First-principles data

LaY₂Mg (P4/mmm) was studied in r²SCAN, where its CIELAB lightness L* equals 81, its CIELAB red-green coordinate a* equals -1, its b* equals -4 and its C* value in CIELAB color space equals 4. Within r²SCAN, SrCaSi (P-62m) is found to have a CIELAB lightness L* of 76, a CIELAB red-green coordinate a* of -2, a b* of 3 and a C* value in CIELAB color space of 4. Within r²SCAN, URuSb2 (P4/nmm) is found to have a CIELAB lightness L* of 79, a b* of 5 and a C* value in CIELAB color space of 6. Within r²SCAN, ScZrMn₄ (F-43m) is found to have a CIELAB lightness L* of 78, a CIELAB red-green coordinate a* of 3, a b* of 1 and a C* value in CIELAB color space of 3. Within r²SCAN, CaNiRuAs₂ (I-4m2) is found to have a CIELAB lightness L* of 75, a CIELAB red-green coordinate a* of -1, a b* of 8 and a C* value in CIELAB color space of 8. Within r²SCAN, Sc₄PdZnGa₂ (R-3m) is found to have a CIELAB lightness L* of 74, a CIELAB red-green coordinate a* of 1, a b* of 3 and a C* value in CIELAB color space of 3. Within r²SCAN, Ca₃Pt₃In (Cmcm) is found to have a CIELAB lightness L* of 74, a CIELAB red-green coordinate a* of 6, a b* of 6 and a C* value in CIELAB color space of 9. Within r²SCAN, BaSrAgIn (Amm2) is found to have a CIELAB lightness L* of 76, a CIELAB red-green coordinate a* of 3, a b* of 8 and a C* value in CIELAB color space of 9. Within r²SCAN, La2Ru2In (Immm) is found to have a CIELAB lightness L* of 78, a CIELAB red-green coordinate a* of 1, a b* of -1 and a C* value in CIELAB color space of 1. Ni₃PtSe₈ (R-3m) was studied in r2SCAN+rVV10, where its CIELAB lightness L* equals 76, its CIELAB red-green coordinate a* equals 2, its b* equals 1 and its C* value in CIELAB color space equals 2. PdZrTe₃ (P2₁/m) was studied in r2SCAN+rVV10, where its CIELAB lightness L* equals 71, its CIELAB red-green coordinate a* equals -3, its b* equals 3 and its C* value in CIELAB color space equals 4. Pt₂Cu₅ (C2/m) was studied in r²SCAN, where its CIELAB lightness L* equals 83, its CIELAB red-green coordinate a* equals 0.00, its b* equals 5 and its C* value in CIELAB color space equals 5.